Calculated properties

We ran revPBE+D3 on body-centered cubic sodium and found that its cell volume V is 77.17 Å³ and its number of atoms in the cell is 2.

When Ir4 Mg1 Y1 (F4̄3m) is calculated with MACE-MPA-0 (machine-learned potential), the cell volume V is 415.4 Å³ and the number of atoms in the cell is 24.

We ran DFT-r2SCAN on Al3 Ba1 Ti5 (P4/nmm) and found that its cell volume is 386.5 Å³, its number of formula units Z is 2 and its volume per atom is 21.47 Å³.

We ran DFT-r2SCAN on vanadium monoxide (R3̄m) and found that its unit cell volume (hexagonal axes, 6 atoms) is 52.24 Å³ and its volume per atom is 8.707 Å³.

We ran DFT-r2SCAN on Ag1 Ba1 Cu1 Ge1 Se4 (I4̄) and found that its unit cell volume is 411.7 Å³ and its number of formula units Z is 2.

When I1 Li6 O5 P1 (F4̄3m) is calculated with vdW-DF2, the unit cell volume is 623.1 Å³ and the number of atoms in the cell is 52.

We ran PET-MAD-S 1.6 (machine-learned potential) on Ge1 Si9 (R3m) and found that its unit-cell volume (hexagonal axes, 30 atoms) is 612.1 Å³ and its volume per atom is 20.40 Å³.

When Ru1 Te1 Ti1 (F4̄3m) is calculated with PET-OMat-S+D3(BJ) (machine-learned potential), the cell volume V is 222.6 Å³, the number of atoms in the cell is 12 and the volume per atom is 18.55 Å³.

When Al1 Ga1 N2 (Pmc2₁) is calculated with DFT-r2SCAN, the volume of the conventional unit cell is 87.12 Å³, the number of formula units Z is 2 and the volume per atom is 10.89 Å³.

We ran DFT-r2SCAN on Mg3TiNi4 (P4/mmm) and found that its conventional cell volume is 110.1 Å³, its number of formula units Z is 1 and its volume per atom is 13.76 Å³.

We ran DFT-r2SCAN on SrMgCl4 (I41/a) and found that its unit-cell volume (24 atoms) is 626.2 Å³.

When Ag1 Cd4 (I4/m) is calculated with MS-PBEl, the unit cell volume (Z = 2) is 202.4 Å³.

We ran DFT-r2SCAN on Al1 Pd1 Sc1 (Pnma) and found that its unit cell volume is 210.8 Å³ and its number of atoms in the cell is 12.

We ran DFT-PBEsol on wurtzite zinc telluride (P6₃mc) and found that its cell volume V is 111.6 Å³ and its number of atoms in the cell is 4.

We ran DFT-r2SCAN on Br4 I4 Pd3 Pt1 (P2₁) and found that its cell volume V (24 atoms) is 772.3 Å³.

When mercurous fluoride (I4/mmm) is calculated with OFR2, the conventional cell volume (8 atoms) is 145.8 Å³.

When rock-salt zirconium carbide (Fm3̄m) is calculated with DFT-r2SCAN, the unit cell volume is 104.6 Å³, the number of atoms in the cell is 8 and the volume per atom is 13.07 Å³.

When Co1 Ru2 (C2/c) is calculated with PET-OMat-S (machine-learned potential), the cell volume V is 152.4 Å³ and the number of formula units Z is 4.

We ran r²SCAN+rVV10 on Lu2SeS2 (Immm) and found that its unit cell volume is 254.2 Å³, its number of atoms in the cell is 10 and its volume per atom is 25.42 Å³.

We ran DFT-r2SCAN on ScNiP (P-62m) and found that its volume of the conventional unit cell is 124.8 Å³ and its number of formula units Z is 3.

When Cu2 Ga1 P1 Se4 (I4̄2m) is calculated with DFT-r2SCAN, the volume of the conventional unit cell is 359.8 Å³ and the number of atoms in the cell is 16.

We ran DFT-PBEsol on RuPtP (F-43m) and found that its cell volume V (Z = 4) is 170.8 Å³.

When La2 Ni3 Sb4 Zn1 (P4̄m2) is calculated with DFT-PBEsol, the conventional cell volume is 203.7 Å³ and the number of formula units Z is 1.

We ran DFT-PBE on Ba1 Cd1 F1 P1 (P4/nmm) and found that its conventional cell volume (8 atoms) is 183.1 Å³.

We ran r²SCAN+D4 on boron oxyfluoride (Pca2₁) and found that its unit cell volume is 110.6 Å³ and its number of atoms in the cell is 12.

When Ni1 Te5 Ti2 (R3̄m) is calculated with r²SCAN+rVV10, the volume of the conventional unit cell (hexagonal axes) is 2467 Å³, the number of formula units Z is 12 and the volume per atom is 25.70 Å³.

When Hf3ZrSe8 (C2/m) is calculated with PBE+D3(BJ), the unit cell volume is 582.3 Å³ and the number of atoms in the cell is 24.

We ran MACE-MPA-0 (machine-learned potential) on LiCuInGaO4 (P3m1) and found that its volume of the unit cell (8 atoms) is 102.4 Å³ and its volume per atom is 12.80 Å³.

When Pb1 Se2 Sn1 (R3̄m) is calculated with DFT-PBEsol, the cell volume (hexagonal axes, 12 atoms) is 328.3 Å³.

When CaTiO3 (R-3) is calculated with DFT-r2SCAN, the unit cell volume (hexagonal axes, Z = 6) is 363.0 Å³.

When Sr1 Tl1 (Pm3̄m) is calculated with DFT-r2SCAN, the cell volume (2 atoms) is 67.37 Å³ and the volume per atom is 33.68 Å³.

We ran DFT-r2SCAN on Ag3 Cd3 Mg2 (P6̄m2) and found that its unit cell volume is 151.3 Å³, its number of formula units Z is 1 and its volume per atom is 18.92 Å³.